Calculated properties

r²SCAN+SOC gives CsLi₂CeCl₆ (R3̄) a calculated E_g of 1.14 eV.
r2SCAN predicts that Cu₂HgSiSe₄ (I4̄2m) has a calculated E_g of 0.23 eV.
GW (G₀W₀@HSE06) gives CsHO (Cmc2₁) (constrained to the RbHO lattice) a calculated E_g of 6.25 eV.
HSE06+D3 predicts that In2TeSe (P3m1) has a calculated E_g of 0.85 eV.